First-principles data

Gd7 Lu1 O12 [I2_12_12_1, orthorhombic] by r²SCAN => pressure coefficient of the highest-frequency mode 5.3 cm-1/GPa, Gruneisen parameter of the highest phonon mode 1.32, lowest mode Grüneisen parameter γ_i, excluding modes below 50 cm-1 -1.1, bulk modulus 144 GPa